Computed values

1. face-centered cubic Pt: GFN1-xTB (tight binding) volume of the conventional unit cell (4 atoms) 69.24 Å³
2. TaTiMo3 [I4mm]: LAK cell volume V (10 atoms) 168.5 Å³
3. cubic PbInPtCu [F-43m, #216]: PET-OMat-S (machine-learned potential) unit cell volume 314.5 Å³, number of atoms in the cell 16
4. rhombohedral Cu<sub>3</sub>NiMg<sub>2</sub> [R-3m, #166]: HSE unit cell volume (hexagonal axes, 18 atoms) 254.7 Å³
5. orthorhombic UBaLiTe<sub>3</sub> [Cmcm, #63]: r²SCAN+rVV10 unit cell volume (24 atoms) 801.8 Å³
6. monoclinic ordered Ga<sub>0.5</sub>Al<sub>0.5</sub>Sb<sub>0.5</sub>As<sub>0.5</sub> [Pm, #6]: GGA-PBEsol unit-cell volume 206.4 Å³, number of atoms in the cell 8, volume per atom 25.80 Å³
7. half-Heusler BiFeNb [F-43m, #216]: DFT-LDA volume of the conventional unit cell (12 atoms) 212.4 Å³
8. tetragonal AlPd<sub>2</sub>ScSr [I-4m2, #119]: DFT-LDA volume of the conventional unit cell 204.9 Å³, number of formula units Z 2
9. tetragonal Pd<sub>2</sub>PtSi<sub>2</sub> [P4/mbm, #127]: GGA-PBEsol unit cell volume (Z = 2) 140.7 Å³, volume per atom 14.07 Å³
10. tetragonal AgTl<sub>4</sub>Te<sub>2</sub>I [I4/mcm, #140]: r²SCAN+rVV10 volume of the conventional unit cell (32 atoms) 1015 Å³, volume per atom 31.71 Å³
11. rhombohedral W<sub>3</sub>V<sub>2</sub>O<sub>14</sub> [R-3m, #166]: r²SCAN+D4 unit cell volume (hexagonal axes) 791.2 Å³, number of formula units Z 3
12. tetragonal ordered InSb<sub>0.5</sub>As<sub>0.5</sub> [P-4m2, #115]: DFT-LDA volume of the unit cell 242.7 Å³, number of atoms in the cell 8, volume per atom 30.33 Å³
13. orthorhombic BiPO<sub>2</sub>Se<sub>2</sub> [Cmmm, #65]: MACE-MPA-0 (machine-learned potential) unit cell volume 233.1 Å³, number of atoms in the cell 12, volume per atom 19.42 Å³
14. orthorhombic Ag<sub>7</sub>CuGe [Imm2, #44]: GGA-PBEsol cell volume V 290.4 Å³, number of atoms in the cell 18, volume per atom 16.13 Å³
15. orthorhombic Al<sub>3</sub>Cu<sub>5</sub> [Cmmm, #65]: r²SCAN cell volume V (Z = 2) 199.4 Å³
16. tetragonal Al<sub>2</sub>ScN<sub>3</sub> [I-4m2, #119]: GGA-PBE volume of the conventional unit cell (Z = 2) 142.7 Å³